First-principles data

Formula  Symmetry  Case  Method  Remark  Result
CaFAt  P4/nmm  -  vdW-DF2  doubtful: it includes the strain energy of another functional's geometry  ΔEf -3.0 eV per atom
trigonal Pt3Ti3Ge2Si  P3m1, #156  -  r2SCAN  -  lowest Γ-point phonon frequency excluding acoustic modes (imaginary reported as negative) 73.33 cm-1; mean κ_lat (T = 300 K) 20.96 W/mK; lattice thermal conductivity perpendicular to the c axis at 300 K 21.36 W/mK; c-axis lattice thermal conductivity at 300 K 20.14 W/mK; direction-averaged lattice contribution to the thermal conductivity at 300 K with every element isotopically pure 21.38 W/mK
orthorhombic HfSi3C4  Amm2, #38  -  GFN1-xTB (tight binding)  -  calculated bandgap 1.2 eV
tetragonal Ga3Cu12Ge  P4/mmm, #123  -  r2SCAN  -  n(Ge 4s) per atom summed over filled states 1.6; barycentre of the filled part of the Ge 4s band referenced to the Fermi energy -9.14 eV; n(Ge 4p) per atom summed over filled states 3.4; barycentre of the filled part of the Ge 4p band referenced to the Fermi energy -4.28 eV
monoclinic VBaCsS4  P2_1/m, #11  -  r²SCAN+rVV10  -  EFG Vzz (Cs) 3.43 ×10²¹ V/m²; η of the EFG at Cs 0.60; Cs NQCC (absolute value) 0.284 MHz; highest ν_NQR(Cs) 0.059 MHz; EFG Vzz (Ba) 6.96 ×10²¹ V/m²; η of the EFG at Ba 0.97
orthorhombic FeCu3Se2S2  Cmm2, #35  superlattice with 1/1 periodicity  r2SCAN  -  average DOS within approximately ±0.4 eV of the Fermi level 0.458 states/eV per atom; spin polarization near EF 69.53 %; G_VRH 20.61 GPa; E_VRH 52.64 GPa; maximum phonon frequency at Γ (simulation cell) 347.6 cm-1; maximum atom-resolved spin moment 3.031 μ_B
monoclinic AlMgCuSe3  Cm, #8  -  r2SCAN  -  calculated bandgap 1.2 eV
orthorhombic SnNiTe  Pmn2_1, #31  -  r2SCAN  -  Bader volume averaged over Ni sites 14.3 Å3; Bader volume averaged over Sn sites 22.9 Å3; Bader volume averaged over Te sites 27.6 Å3